| Compound | Symmetry | System | Method | Remark | Highest phonon wavenumber at q = 0 (without LO–TO splitting) [cm-1] |
|---|---|---|---|---|---|
| HgCd3Te4 | I-42m | - | GGA-PBEsol | without LO-TO splitting | 153 |
| RaPo | No. 225 | - | GGA-PBEsol | without LO-TO splitting | 70 |
| fluorite-type Al2Pt | - | uniaxially strained by +2.4% along [111], zero transverse strain | rev-vdW-DF2 | without LO-TO splitting | 278 |
| InGaS2Se | Cm | - | MACE-MPA-0 (machine-learned potential) | without LO-TO splitting | 308 |
| MgCdS2 | R3m | - | r²SCAN | without LO-TO splitting | 337 |
| MgLiVO4 | Cmcm | at 5 GPa | HSE06 | without LO-TO splitting | 963 |
| VMgO3 | No. 63 | (100) in-plane biaxial strain of +0.8% | r²SCAN | without LO-TO splitting | 981 |
| SnGeO4 | No. 47 | - | LDA | without LO-TO splitting | 845 |
| GeIBr | Pmn21 | - | LDA | without LO-TO splitting | 169 |
| HfBa2O4 | No. 139 | (110) in-plane biaxial strain of +0.5% | GGA-PBEsol | without LO-TO splitting | 545 |
| InSbS3 | No. 12 | (100) in-plane biaxial strain of -1% | r²SCAN+D3(BJ) | without LO-TO splitting | 326 |
| Cs2CaMgAs2 | P-4m2 | - | PET-MAD-S 1.6 (machine-learned potential) | without LO-TO splitting | 246 |
| CoW2Ta3 | No. 65 | - | PET-OMat-S (machine-learned potential) | without LO-TO splitting | 199 |
| BaB4S7 | No. 31 | - | r²SCAN | without LO-TO splitting | 784 |
| Mo7Al | Fm-3m | - | PET-OMat-S (machine-learned potential) | without LO-TO splitting | 324 |
| Cd3MgTe4 | No. 156 | - | r²SCAN+D3(BJ)-ATM | without LO-TO splitting | 263 |